First-principles data

NbSn [P213]
functional: r2SCAN
volume of the unit cell (8 atoms): 161.5 Å³

monoclinic K2NbBr2I4 [C2/m]
functional: PBEsol
cell volume (18 atoms): 638.4 Å³

SrGeN2 [P21/c]
functional: HSE06
volume of the conventional unit cell (Z = 4): 243.0 Å³

orthorhombic YMgScO4 [Pnma]
functional: r2SCAN
cell volume V: 317.0 Å³
number of atoms in the cell: 28

orthorhombic ordered Sn0.125Ge0.125Si0.75 [Amm2]
functional: PBEsol
unit cell volume: 358.1 Å³
number of atoms in the cell: 16

AuSn2 [Fm-3m]
functional: PBE
unit-cell volume: 313.5 Å³
number of formula units Z: 4
volume per atom: 26.13 Å³

monoclinic CuFe2Se4 [C2/m]
functional: PBEsol
volume of the unit cell (Z = 2): 227.2 Å³

orthorhombic BaPb2Ti3O9 [Cmmm]
functional: PBEsol
volume of the unit cell (30 atoms): 367.7 Å³

tetragonal Ti4IrAu [P4/mmm]
functional: r2SCAN
unit cell volume: 96.96 Å³
number of formula units Z: 1
volume per atom: 16.16 Å³

K2MgSnI6 [P312]
functional: r2SCAN+rVV10
volume of the unit cell (10 atoms): 436.1 Å³

δ-WN [P-6m2]
functional: LDA
unit cell volume (Z = 1): 19.67 Å³

monoclinic W3S3TeSe2 [Cm]
functional: rev-vdW-DF2
volume of the unit cell (18 atoms): 361.7 Å³
volume per atom: 20.09 Å³

RuNi [P4/mmm]
functional: PET-OMat-S (machine-learned potential)
conventional cell volume (Z = 1): 24.67 Å³

tetragonal Ca2ZnN2 [I4/mmm]
functional: PBE
unit cell volume (Z = 2): 163.2 Å³

LaRu2P2 [I4/mmm]
functional: PBE
unit cell volume: 178.2 Å³
number of atoms in the cell: 10
volume per atom: 17.82 Å³

orthorhombic NbV3O8 [Cmmm]
functional: HSE06
cell volume: 247.4 Å³
number of atoms in the cell: 24